Simulation summary

Compound; Space group; Theory; Result
ordered HgS₀.₅Se₀.₅; P3m1; PBEsol; "unit cell volume 108.3 Å³; number of atoms in the cell 4"
Pb1 Se3 Te2 Zn4; R3m; HISS; volume of the conventional unit cell (hexagonal axes, Z = 3) 823.5 Å³
marinite lithium manganese sulfate; -; r2SCAN+U; "unit cell volume (Z = 2) 314.9 Å³; volume per atom 12.11 Å³"
ordered Hf₀.₇₅Ti₀.₂₅O₂; I4̄2m; r2SCAN; "unit cell volume 258.5 Å³; number of atoms in the cell 24"